According to PBE, NiAs-type MnSe (No. 194) has a volume of the conventional unit cell (4 atoms) of 76.72 Å³.
At the LDA level, Nb3AlC (Pm-3m) shows a conventional cell volume of 75.55 Å³, a number of atoms in the cell of 5 and a volume per atom of 15.11 Å³.
At the r2SCAN level, ZnAl3O5 (C2/m) shows a cell volume V of 364.3 Å³ and a number of formula units Z of 4.
According to r²SCAN+rVV10, BaLa2SiO3N2 (P4/mbm) has a unit cell volume of 534.6 Å³ and a number of formula units Z of 4.
At the r2SCAN level, Al$_5$O$_8$ (No. 186) shows a unit-cell volume (Z = 2) of 237.6 Å³.
According to r2SCAN, Zr3Rh2 (P63mc) has a cell volume V of 385.8 Å³ and a number of atoms in the cell of 20.
At the revPBE level, SiS2-type BeBr$_2$ (remark: it relaxed far from the starting structure) shows a unit-cell volume of 611.0 Å³, a number of atoms in the cell of 12 and a volume per atom of 50.92 Å³.
According to MACE-MPA-0 (machine-learned potential), AlGaAu$_6$F$_{12}$ (No. 166) has a unit cell volume (hexagonal axes) of 916.2 Å³ and a number of formula units Z of 3.